Calculations on Fe8 Zn1 (I4/mmm) with r²SCAN yield a mean E_vac for a set of vacancies of 1.71 eV.

With r²SCAN, we obtain for Pt1 Sn1 Zr6 (Pm-3) a mean E_vac for a set of vacancies of 2.38 eV.

With r²SCAN, we obtain for Co1 Mo1 Tc2 Ti2 (P-3m1) a mean E_vac for a set of vacancies of 2.43 eV.